r²SCAN predicts that CrRuIr₂ in Pmm2 has a magnitude of ms(Cr) with SOC of 2.23 Bohr magnetons and a magnitude of ms(Ru) with SOC of 0.55 Bohr magnetons.
r²SCAN gives Sc6BTe5 in C2/m a magnitude of ms(Sc) with SOC of 0.19 Bohr magnetons.
r²SCAN predicts that EuPt₂Si₂ in P4/nmm has a magnitude of ms(Eu) with SOC of 6.66 Bohr magnetons.
r²SCAN gives NiInIO₆ in P4₂nm a magnitude of ms(Ni) with SOC of 1.65 Bohr magnetons.
r²SCAN gives Li₂YPuO₆ in R3̄ a magnitude of ms(Pu) with SOC of 1.07 Bohr magnetons.
r²SCAN gives Ce2Pa2O7 in Fd-3m a magnitude of ms(Ce) with SOC of 0.91 Bohr magnetons and a magnitude of ms(Pa) with SOC of 0.16 Bohr magnetons.
r²SCAN gives UAuSn in P63/mmc a magnitude of ms(U) with SOC of 2.67 Bohr magnetons.
r²SCAN predicts that PuTcPH₂ in Cmcm has a magnitude of ms(Pu) with SOC of 3.98 Bohr magnetons and a total spin magnetic moment with spin-orbit coupling of 4.57 μB per formula unit.
r²SCAN predicts that Sr₂UHfN₄ in P2/m has a magnitude of ms(U) with SOC of 1.09 Bohr magnetons.
r²SCAN predicts that Ni₂Rh₃Ir in P4/mmm has a magnitude of ms(Ni) with SOC of 0.98 Bohr magnetons.
r²SCAN+U predicts that Ba₃Ni₂NpO₉ in P3̄m1 has a magnitude of ms(Ni) with SOC of 1.37 Bohr magnetons, a magnitude of ms(Np) with SOC of 0.93 Bohr magnetons and a total spin magnetic moment with spin-orbit coupling of 2.97 μB per formula unit.
r²SCAN gives W₃Mn₂₀C₆ in R3̄m a magnitude of ms(C) with SOC of 0.16 Bohr magnetons.
r²SCAN predicts that nickel ditelluride in Pa3̄ has a magnitude of ms(Ni) with SOC of 0.82 Bohr magnetons.
r²SCAN predicts that TlCe₂CuS₄ in Cmcm has a magnitude of ms(Ce) with SOC of 0.98 Bohr magnetons.
r²SCAN predicts that LiPtF₆ in P3̄1c has a magnitude of ms(Pt) with SOC of 0.16 Bohr magnetons and a total spin magnetic moment with spin-orbit coupling of 0.38 μB per formula unit.
r²SCAN gives Ti₃VIr₆ in P2₁/m a magnitude of ms(V) with SOC of 0.91 Bohr magnetons.
r²SCAN gives SrNiIrGe₂ in I4̄m2 a magnitude of ms(Ni) with SOC of 0.36 Bohr magnetons.
r²SCAN predicts that Ti6AuZn5 in Cmmm has a magnitude of ms(Ti) with SOC of 0.73 Bohr magnetons.
r²SCAN gives quaternary Heusler MnCoNiSn a magnitude of ms(Mn) with SOC of 3.79 Bohr magnetons, a magnitude of ms(Co) with SOC of 1.59 Bohr magnetons, a magnitude of ms(Ni) with SOC of 0.65 Bohr magnetons and a total spin magnetic moment with spin-orbit coupling of 5.96 μB per formula unit.
r²SCAN+U predicts that Bi₂FeTiO₆ in C2/c has a magnitude of ms(Fe) with SOC of 3.45 Bohr magnetons.
r²SCAN+U gives Ba₃ZnPu₂O₉ in P3̄m1 a magnitude of ms(Pu) with SOC of 2.56 Bohr magnetons.
r²SCAN gives YbAgF₄ in I4/mcm a magnitude of ms(Yb) with SOC of 0.85 Bohr magnetons.
r²SCAN gives CuTeF₆ in C2/c a magnitude of ms(Cu) with SOC of 0.73 Bohr magnetons.
r²SCAN predicts that ordered HfCoIrIn₀.₅Ga₀.₅ in P4̄m2 has a magnitude of ms(Co) with SOC of 1.52 Bohr magnetons.
r²SCAN predicts that W2NiPt8 in C2/m has a magnitude of ms(Ni) with SOC of 0.84 Bohr magnetons and a total spin magnetic moment with spin-orbit coupling of 0.97 μB per formula unit.
r²SCAN+rVV10 gives Tl3U2NpSe6 in C2/m a magnitude of ms(U) with SOC of 2.48 Bohr magnetons, a magnitude of ms(Np) with SOC of 3.63 Bohr magnetons and a total spin magnetic moment with spin-orbit coupling of 9.64 μB per formula unit.
r²SCAN predicts that Sr2PtInO6 in Fm-3m has a magnitude of ms(Pt) with SOC of 0.05 Bohr magnetons and a total spin magnetic moment with spin-orbit coupling of 0.14 μB per formula unit.
r²SCAN gives CrAu4 in I4/m a magnitude of ms(Cr) with SOC of 3.76 Bohr magnetons.
r²SCAN gives MnPd₂Au in P4/mmm a magnitude of ms(Mn) with SOC of 4.23 Bohr magnetons and a total spin magnetic moment with spin-orbit coupling of 4.54 μB per formula unit.
r²SCAN+rVV10 predicts that RbAgBiBr₆ in C2 has a magnitude of ms(Ag) with SOC of 0.31 Bohr magnetons.
r²SCAN gives TlAg₆F₁₂ in R3̄ a magnitude of ms(Ag) with SOC of 0.31 Bohr magnetons and a total spin magnetic moment with spin-orbit coupling of 2.94 μB per formula unit.
r²SCAN gives NbFe₂Pt₈ in C2/m a magnitude of ms(Fe) with SOC of 3.43 Bohr magnetons and a total spin magnetic moment with spin-orbit coupling of 8.02 μB per formula unit.